Task: estimate the the RPA on the spins' coupling (on r2SCAN+U's orbitals) result for Li2VOF4 [No. 63] (remark: too small to rank the orders).
Answer: FM stabilisation energy in the random-phase approximation (RPA) 0.0 meV per magnetic atom